Computed values

Crystal & Space group & System & Method & Remark & Result \\
\hline
Na1 Rb1 Se2 Zn1 & No. 15 & on the lattice of RbNaZnS2 & DFT-r2SCAN & - & hole mass (harmonic mean over directions) 0.659 m_e \\
F1 Mn1 O3 Sr2 & No. 129 & - & DFT-HSE06 & - & sizes of the largest moments within atomic spheres (Mn) 3.18 μB; sizes of the largest moments within atomic spheres (O) 0.13 μB \\
Ga1 N1 & - & As–H complex (As$_\text{N}$–H$_\text{i}$) & DFT-HSE06 & - & transition level above valence band (+1/-1) 2.67 eV; transition level below conduction band (+1/-1) 0.53 eV \\
Ba2 Mo1 O5 & No. 33 & at 300 K & DFT-r2SCAN & - & frequency below which heat is carried (50%) 43 cm-1; frequency below which heat is carried (90%) 207 cm-1 \\
Pt3 Ta1 Zn2 & No. 123 & - & DFT-r2SCAN & - & quadrupole coupling size (Zn) 3.30 MHz; highest NQR line (Zn) 0.991 MHz \\
Rh2Ir & Immm & - & DFT-PBEsol & - & volume 13.7 Å³ per atom \\
Ni1 Pt1 Sc1 Zn1 & No. 119 & - & RPA@r2SCAN & - & formation energy -0.73 eV per atom \\
Al1 Fe3 Si2 & No. 123 & - & HSE12 & - & density of states within about 0.4 eV of the Fermi level 0.163 states/eV per atom \\
melilite-type Ba$_{2}$ZnGe$_{2}$OS$_{6}$ & - & - & DFT-r2SCAN & signs depend on the cell's orientation & piezoelectric strain coefficient (d14) -8.3 pC/N; piezoelectric strain coefficient (d36) -3.4 pC/N \\
H7 Li1 Mg2 Ru1 & No. 194 & - & DFT-r2SCAN & - & mean Bader basin volume (Li) 3.8 Å³; mean Bader basin volume (Mg) 5.7 Å³; mean Bader basin volume (Ru) 18.2 Å³; mean Bader basin volume (H) 9.6 Å³ \\
AgIn(HPO4)2 & P21/c & - & r2SCAN shifted to the HSE06 gap & - & refractive index at long wavelengths 1.66; electronic permittivity 2.77; refractive index at 589 nm 1.68; birefringence at long wavelengths 0.015; birefringence at 589 nm 0.015; Abbe number 66 \\
Bi4 Si1 Y5 & No. 87 & - & r2SCAN+rVV10 & - & elastic constant (C16) 20.4 GPa \\
RbCd(CO3)F & P-6m2 & - & DFT-HSE06 & - & electronic permittivity 2.61; refractive index 1.61; birefringence 0.132; reflectance below the gap 0.055; electronic polarisability 8.51 Å³ per formula unit \\
Br8 Co2 Rb1 Tl1 & No. 2 & - & r2SCAN+U+rVV10 & - & electrons per atom (filled shells, Rb 4p) 6.0; band centre from the valence band top (filled shells, Rb 4p) -9.59 eV; electrons per atom (filled shells, Tl 6s) 1.9; band centre from the valence band top (filled shells, Tl 6s) -3.29 eV; electrons per atom (filled shells, Tl 6p) 0.8; electrons per atom (filled shells, Co 3d) 7.1 \\
Cs1 O4 Os1 Rb2 & No. 119 & - & r2SCAN shifted to the HSE06 gap & - & refractive index at 589 nm (across c) 2.08; refractive index at 589 nm (along c) 1.74 \\
Fe3 Ge1 Mg2 N8 Si2 & No. 81 & double counting: fixed, bands: r2scan, kelvin: 600 & r2SCAN+DMFT at 600 K with a fixed double counting & sensitive to the assumed scattering & paramagnet's power factor at 600 K by DMFT 0.1 μW/(cm K²) \\